Simulation summary

Q: What does r²SCAN+U give for MgMnO2 [R-3m]?
A: The electron mass (in the ab plane) is 0.36 m_e and the electron mass (along c) is 0.34 m_e.

Task: estimate the r²SCAN+U+rVV10 result for RbMnAsCl6 [P312, #149].
Answer: electron mass (in the ab plane) 2.4 m_e and electron mass (along c) 1.7 m_e